Calculated properties

According to DFT (r2SCAN), In2Mg2LaCa [P-3m1] has a volume of the unit cell of 167.1 Å³, a number of formula units Z of 1 and a volume per atom of 27.85 Å³.

According to DFT (PBEsol), Ga4Pb4GeS12 [P-421c] has a volume of the unit cell (42 atoms) of 966.4 Å³.

At the DFT (r2SCAN) level, PdOsLu [Pnma] shows a volume of the unit cell (12 atoms) of 217.1 Å³.

At the DFT (r2SCAN) level, Pd2S [P4/mmm] shows a volume of the unit cell (3 atoms) of 48.72 Å³ and a volume per atom of 16.24 Å³.

At the DFT (r2SCAN) level, CrTi8Ge2 [Immm] shows a volume of the unit cell (22 atoms) of 353.3 Å³ and a volume per atom of 16.06 Å³.

According to rev-vdW-DF2, HgCl2 (mercury(II) chloride) [Pnma] has a volume of the unit cell (12 atoms) of 330.6 Å³ and a volume per atom of 27.55 Å³.

At the r2SCAN+U level, CrYTeO6 [P-31c] shows a volume of the unit cell (18 atoms) of 220.9 Å³ and a volume per atom of 12.27 Å³.

At the PET-MAD-S 1.6 (machine-learned potential) level, MoPt3 [I4/mmm] shows a volume of the unit cell of 121.5 Å³ and a number of atoms in the cell of 8.